First-principles data

PbCl₂ (lead dichloride) in Fm-3m / MACE-MPA-0 (machine-learned potential) / volume of the conventional unit cell 352.0 Å³ / number of formula units Z 4 / volume per atom 29.33 Å³
GdAgGa₂Al in I-4m2 / r²SCAN / unit-cell volume (Z = 2) 191.5 Å³
MnCoCd₂ in P4/mmm / PET-OMat-S (machine-learned potential) / volume of the conventional unit cell 65.93 Å³ / number of atoms in the cell 4
W₂Mo₂Mn in R-3m / r²SCAN / unit cell volume (hexagonal axes) 230.5 Å³ / number of atoms in the cell 15
ZrWZn in P-4m2 / GGA-PBE / unit cell volume (Z = 4) 214.0 Å³
AgNbO₄ in Immm / r²SCAN / unit cell volume 159.7 Å³ / number of atoms in the cell 12
BaSr2O3 in Immm / MS1 / volume of the unit cell (Z = 2) 238.2 Å³
IrFe₂Pt in P4/mmm / GGA-PBEsol / cell volume V 52.43 Å³ / number of formula units Z 1
Ti₃NbV₂Bi₂ in I4mm / GGA-PBEsol / conventional cell volume 279.7 Å³ / number of atoms in the cell 16 / volume per atom 17.48 Å³
WV3N4 in P3m1 / r²SCAN / unit-cell volume (8 atoms) 87.12 Å³
Ca2Zn2SiGe in P-6m2 / SG4 / volume of the unit cell 124.1 Å³ / number of atoms in the cell 6 / volume per atom 20.69 Å³
TaSe₂ (tantalum(IV) selenide) in P6₃/mmc / PBE+D3(BJ) / unit cell volume 128.5 Å³ / number of formula units Z 2
CeRu₂Ga₂B in P4/mmm / r²SCAN / cell volume 97.20 Å³ / number of atoms in the cell 6
C14H14N4S6 in P-1 / r2SCAN+D3(BJ) / volume of the unit cell (38 atoms) 433.0 Å³ / volume per atom 11.40 Å³
VCr₃ in Immm / MACE-MPA-0 (machine-learned potential) / unit cell volume (Z = 2) 97.25 Å³ / volume per atom 12.16 Å³
TiTa₂Al₂ in P4/mbm / GGA-PBEsol / cell volume V (10 atoms) 165.4 Å³
GaAl2Bi2 in I-4 / r²SCAN / cell volume V 613.2 Å³ / number of atoms in the cell 20
LiTlF₄ in I4₁/a / r2SCAN+rVV10 / unit cell volume 278.4 Å³ / number of formula units Z 4
InGa2As3 in Imm2 / GFN1-xTB (tight binding) / unit-cell volume 292.9 Å³ / number of formula units Z 2
AgAuSn8 in C222 / MACE-MPA-0 (machine-learned potential) / volume of the conventional unit cell 526.4 Å³ / number of formula units Z 2 / volume per atom 26.32 Å³
Li₂ReI₆ in P-31m / rVV10 (remark: not the ground state) / volume of the unit cell 295.2 Å³ / number of formula units Z 1
ordered Mo₀.₇₅W₀.₂₅ in Fm-3m / r²SCAN / conventional cell volume 251.4 Å³ / number of atoms in the cell 16
CoNiRu in P3m1 / GGA-PBEsol / unit cell volume (3 atoms) 34.66 Å³ / volume per atom 11.55 Å³
YRhH₆ in R-3m / r²SCAN / volume of the unit cell (hexagonal axes, 24 atoms) 201.4 Å³ / volume per atom 8.390 Å³
LuCd₂NbO₆ in R3 / HSE / conventional cell volume (hexagonal axes, 30 atoms) 387.6 Å³
In2PAs in Cm / GGA-PBEsol / conventional cell volume 642.7 Å³ / number of formula units Z 6
VP (vanadium monophosphide) in Cmcm / r2SCAN+rVV10 / cell volume (8 atoms) 100.3 Å³ / volume per atom 12.54 Å³
MnPtCu₂ in I4/mmm / HISS / volume of the unit cell 110.4 Å³ / number of atoms in the cell 8
Ge₂C₃ in C2/m / rev-vdW-DF2 / cell volume V 223.2 Å³ / number of formula units Z 4 / volume per atom 11.16 Å³
Cs₃BAs₂ in C2/c / r²SCAN / unit cell volume (Z = 4) 953.8 Å³
ferroelectric LN / RPBE / unit-cell volume (hexagonal axes) 337.6 Å³ / number of formula units Z 6
Tl₃Ag(SeO₄)₂ in P-3m1 / r²SCAN / unit-cell volume (Z = 1) 239.4 Å³ / volume per atom 17.10 Å³